First-principles data

Task: estimate the DFT-r2SCAN result for Ge1 Ni1 Ta2 (space group P21/m, #11).
Answer: electron occupation of the 5d subshell per tantalum atom 4.1, occupied Ta 5d band centre relative to EF -2.45 eV, electron occupation of the 3d subshell per nickel atom 8.7, occupied Ni 3d band centre relative to EF -2.55 eV, electron occupation of the 4s subshell per germanium atom 1.3 and occupied Ge 4s band centre relative to EF -9.87 eV

Task: estimate the DFT-r2SCAN result for CuAlOSe (space group P4/nmm).
Answer: electron occupation of the 4p subshell per selenium atom 4.8 and occupied Se 4p band centre relative to EF -3.72 eV